DFT results

| compound | symmetry | theory | remark | E_form [eV/atom] |
|---|---|---|---|---|
| LaPdCuZn | R3m | WC | doubtful: it includes the strain energy of another functional's geometry | -0.46 |
| KGd(CO₃)F₂ | Fddd | DFT (r2SCAN) | - | -2.93 |
| Y₂HfAu₆ | C2/m | DFT (r2SCAN) | - | -0.72 |
| Ba6Sr4V6O25 | P1 | DFT (r2SCAN) | - | -3.10 |